{"compound": "Rb4PdPtAs2", "space_group": "C2/m", "method": "r²SCAN+rVV10", "states at Fermi level with spin-orbit coupling [per eV per atom]": 0.27}
{"compound": "PtCa3Sb2", "space_group": "Pnma", "method": "r²SCAN+rVV10", "formation energy [eV per atom]": -1.2}
{"compound": "V3ZnO8(110) surface", "space_group": "Iba2", "system": "top layer O, then O and 2 O", "method": "r²SCAN+U", "outer atoms move out from slab middle (O) [Å]": -0.17}
{"compound": "Pt2NiTe4", "space_group": "C2/m", "method": "DFT (r2SCAN)", "permittivity at 633 nm (ε1)": -9.6, "permittivity at 633 nm (ε2)": 17}
{"compound": "RbGe3NbO9", "space_group": "P-6c2", "method": "DFT (r2SCAN)", "remark": "signs depend on the cell's orientation", "ions' part of the Pockels coefficient (r22) [pm/V]": -0.82}
{"compound": "PtRhNiV", "space_group": "I-4m2", "method": "DFT (r2SCAN)", "elastic constant (C11) [GPa]": 354, "elastic constant (C12) [GPa]": 201, "elastic constant (C13) [GPa]": 186, "elastic constant (C33) [GPa]": 364, "elastic constant (C44) [GPa]": 147, "elastic constant (C66) [GPa]": 195}
{"compound": "Zn2SbTi3O8", "space_group": "R-3m", "method": "DFT-PBEsol", "volume [Å³ per atom]": 11}
{"compound": "NH4ZrF5·H2O", "space_group": "P21/c", "method": "r²SCAN+rVV10", "electrons per atom (filled shells, N 2p)": 4.2, "band centre from the valence band top (filled shells, N 2p) [eV]": -5.57, "electrons per atom (filled shells, H 1s)": 0.4, "band centre from the valence band top (filled shells, H 1s) [eV]": -5.65, "electrons per atom (filled shells, Zr 4d)": 1.5, "band centre from the valence band top (filled shells, Zr 4d) [eV]": -3.08}
{"compound": "Sc2CoGa", "space_group": "P4/mmm", "method": "DFT (r2SCAN)", "bulk modulus [GPa]": 91}
{"compound": "Cr2AsSe", "space_group": "P-6m2", "method": "DFT (r2SCAN)", "plasma frequency [eV]": 2.59, "rms Fermi velocity [×10⁵ m/s]": 4.73, "resistivity times mean free path [×10⁻¹⁶ Ω m²]": 36.2, "lowest plasma frequency [eV]": 2.36, "highest plasma frequency [eV]": 3.00, "resistivity times mean free path along best axis [×10⁻¹⁶ Ω m²]": 28.7}
{"compound": "YSrF5", "space_group": "C2/c", "system": "Mn dopant on an Y site, in the growth that favours it most", "method": "r²SCAN with HSE06 band edges", "formation energy with Fermi level in mid gap [eV]": 0.14}
{"compound": "orthorhombic CsPbBr3", "space_group": "Pnma", "method": "r²SCAN+rVV10", "mean Bader charge (Cs) [e]": 0.84, "mean Bader charge (Pb) [e]": 1.18, "mean Bader charge (Br) [e]": -0.68}
{"compound": "Pt2Mg2Ca", "space_group": "I4/mmm", "method": "DFT (r2SCAN)", "resistivity times mean free path along worst axis [×10⁻¹⁶ Ω m²]": 21.0}
{"compound": "Sc2BiCaO6", "space_group": "R3", "method": "r²SCAN shifted to the HSE06 gap", "refractive index at 589 nm (across c)": 2.61, "refractive index at 589 nm (along c)": 2.23}
{"compound": "Ba2ZnWO6", "space_group": "Fm-3m", "method": "DFT (LDA)", "static dielectric constant": 30, "lab value": "static permittivity 29.1 (ceramic, at 6.8 GHz, sintered at 1330 C)"}
{"compound": "Ag2SiSe3", "space_group": "Cc", "method": "r²SCAN+rVV10", "nearest neighbours (Si–Se) [Å]": 2.23, "nearest neighbours (Ag–Se) [Å]": 2.55}
{"compound": "Y3EuS6", "space_group": "P2_1/m", "method": "DFT (r2SCAN)", "nearest neighbours (Y–S) [Å]": 2.68, "nearest neighbours (Eu–S) [Å]": 2.89}
{"compound": "Al3CuAs2Se2", "space_group": "P-4m2", "system": "Fe dopant on a Cu site", "method": "r²SCAN with HSE06 band edges", "unpaired electrons (charge +1)": 4, "unpaired electrons (charge 0)": 3}
{"compound": "RhTa3", "space_group": "Pm-3n", "method": "DFT (r2SCAN)", "colour CIELAB (L*)": 84, "colour CIELAB (a*)": 0.00, "colour CIELAB (b*)": -3, "colour CIELAB (C*)": 3}
{"compound": "Y2Na2B2TeO10", "space_group": "P2_1/c", "method": "DFT (r2SCAN)", "mean Bader charge (Na) [e]": 0.89, "mean Bader charge (Y) [e]": 2.30, "mean Bader charge (B) [e]": 2.41, "mean Bader charge (Te) [e]": 3.43, "mean Bader charge (O) [e]": -1.46}
{"compound": "GaLa4PS2", "space_group": "P2/m", "method": "DFT-PBEsol", "density of states within about 0.2 eV of the Fermi level [states/eV per atom]": 0.450, "shear modulus (Hill average) [GPa]": 36.80, "Young's modulus (Hill average) [GPa]": 94.55, "Poisson's ratio (Hill average)": 0.284, "longitudinal speed of sound in a polycrystal [km/s]": 4.640, "transverse speed of sound in a polycrystal [km/s]": 2.546}
{"compound": "AlPO4(10-12) surface", "space_group": "P6_222", "system": "top layer O, then O, from the bulk band edges", "method": "DFT (r2SCAN)", "surface ionization energy [eV]": 9.3}
{"compound": "NiAg4Te4", "space_group": "P-43m", "method": "r²SCAN+rVV10", "density [g/cm³]": 7.09, "energy above competing phases [meV/atom]": 153, "cohesive energy [eV/atom]": 3.05, "states at Fermi level [per eV per atom]": 0.59}
{"compound": "Ga2Pt6La3", "space_group": "Im-3m", "method": "DFT (r2SCAN)", "states at Fermi level with spin-orbit coupling [per eV per atom]": 0.61}